Simulation summary

When trigonal SnSi$_{11}$ (P3m1) is calculated with PBEsol, the unit cell volume is 252.3 Å³ and the number of formula units Z is 1.
We ran PBE+U on orthorhombic TlFeSi$_{2}$O$_{6}$ (C222) and found that its unit cell volume is 319.0 Å³ and its number of formula units Z is 2.
When orthorhombic Sc$_{2}$InAlN$_{4}$ (Cmmm) is calculated with SevenNet-l3i5 (machine-learned potential), the unit cell volume is 178.4 Å³, the number of formula units Z is 2 and the volume per atom is 11.15 Å³.
We ran PET-OMat-S (machine-learned potential) on cubic Ba$_{2}$MnNbO$_{6}$ (Fm-3m) (remark: not the ground state) and found that its unit cell volume (40 atoms) is 558.7 Å³ and its volume per atom is 13.97 Å³.